When the (100) surface of FeTe2 [Pa-3] is calculated with r2SCAN meta-GGA, the work function is 4.56 eV.